DFT results

Within GGA-PBEsol, LuSmCl6 in P-6, no. 174 (remark: another spin order may be lower) is found to have a total magnetic moment of 5.00 μB per formula unit.
MnAu2Sn6 in Immm was studied in optB88-vdW, where its total magnetic moment equals 2.63 μB per formula unit.
Al7MgBa2 in P-4m2, no. 115 was studied in r2SCAN+rVV10, where its total magnetic moment equals 0.00 μB per formula unit.
Within r2SCAN+rVV10, Bi4Sb2S9 in P2_1/m, no. 11 is found to have a total magnetic moment of 0.00 μB per formula unit.
HfCoBaO4 in I4mm, no. 107 was studied in DFT-LDA (remark: another spin order may be lower), where its total magnetic moment equals 1.47 μB per formula unit.
V12MgSr3O32 in C2/m, no. 12 was studied in r2SCAN+U (remark: the magnetic order is undecided), where its total magnetic moment equals 4.00 μB per formula unit.
Within HSEsol, olivine-type SnMg2S4 is found to have a total magnetic moment of 0.00 μB per formula unit.
Within r2SCAN meta-GGA, Ta2Zn2O7 in C2/m, no. 12 is found to have a total magnetic moment of 0.00 μB per formula unit.
Within r2SCAN+rVV10, PuHIBr in R3m, no. 160 is found to have a total magnetic moment of 0.00 μB per formula unit.
Within r2SCAN meta-GGA, X2-Lu2SiO5 in C2/c is found to have a total magnetic moment of 0.00 μB per formula unit.
Within HSE06+D3, Al2InP3 in Cc, no. 9 is found to have a total magnetic moment of 0.00 μB per formula unit.
CrWSi4N8 in P-6m2 was studied in r2SCAN+rVV10, where its total magnetic moment equals 0.00 μB per formula unit.
RaBa3N2F2 in Cm was studied in r2SCAN meta-GGA, where its total magnetic moment equals 0.00 μB per formula unit.
AlGa2Os in P4_2/mnm, no. 136 was studied in GGA-PBE, where its total magnetic moment equals 0.00 μB per formula unit.
Within r2SCAN meta-GGA, ThAc2O5 in R-3m, no. 166 is found to have a total magnetic moment of 0.00 μB per formula unit.
ZrTmRbSe4 in P-1, no. 2 was studied in r2SCAN+rVV10 (remark: 4f moments left out), where its total magnetic moment equals 0.00 μB per formula unit.